r²SCAN gives YMg11Al (space group C2/m) an imaginary part of the interband dielectric function at 0.5 eV of 88, an imaginary part of the interband dielectric function at 0.75 eV of 78, an imaginary part of the interband dielectric function at 1 eV of 62, an imaginary part of the interband dielectric function at 1.25 eV of 58, an imaginary part of the interband dielectric function at 1.5 eV of 46 and an imaginary part of the interband dielectric function at 2 eV of 22.
PET-OMAD-S (machine-learned potential) gives CGe8Si3 (space group P3m1) a lowest optical-branch frequency at the BZ center (negative for an imaginary mode) of 41.32 cm-1.
r²SCAN predicts that YMg2Cu4 (space group I4/mmm) has a shear modulus of 27.1 GPa, a tensile modulus of 73.4 GPa, a Poisson's ratio of 0.35, a volumetric mass density of 5.70 g/cm³, a K of 81.9 GPa and an A^U of 1.4.
r2SCAN with HSE06 band edges gives Te on Sb's site in Sb2O3 (space group Pccn) an E(+1/−3) - E_VBM of 2.10 eV and an E_CBM - E(+1/−3) of 1.10 eV.
r²SCAN gives NH4PdCl3 (space group P-4m2) a m_e* (∥ ab) of 0.62 m_e and an electron effective mass along the c axis of 0.44 m_e.
r2SCAN+U predicts that Li2Mn3TeO8 (space group C2/c) has a distance to the convex hull of 26 meV atom⁻¹, a volumetric mass density of 4.54 g/cm³ and a formation enthalpy with spin-orbit coupling of -1.892 eV atom⁻¹.
HSE06 predicts that Zr2HfS2Se4 (space group P3m1) (+0.75% biaxial strain in the (0001) plane) has a calculated smallest direct gap of 1.774 eV and a median optical transition energy of 4.619 eV.
r²SCAN gives Ca16NiS15 (space group Im-3m) a volumetric mass density of 2.66 g/cm³, an energy relative to competing phases of 53 meV atom⁻¹ and an energy of cohesion of 4.83 eV atom⁻¹.
r2SCAN+rVV10 predicts that Sn3Se4 (space group C2/m) has a D(E_F) of 0.37 per eV per atom.
rVV10 gives ReMo2Te6 (space group C2/m) a mean atomic volume of 26.8 Å³/atom.
r2SCAN with HSE06 band edges gives a carbon substitutional on nitrogen in Y3ONS2 (space group C2/m) a N_unpaired (q = +2) of 1, a N_unpaired (q = +1) of 2, a N_unpaired (q = 0) of 1 and a N_unpaired (q = -1) of 0.00.
r²SCAN gives MgPd4Bi (space group C2/m) a spectral extent of optical hyperbolicity of 0.00 eV and an average interband dielectric loss factor ε″ over the 800–2500 nm band of 35.